Computed values

[r2SCAN+rVV10] Pd (111)/1L-HfS2: unrelaxed work of separation W_sep = 1.31 J m⁻², interfacial spacing = 2.10 angstrom, contact work function = 5.34 eV, vacuum level shift on adding the 2D layer = 0.0183 eV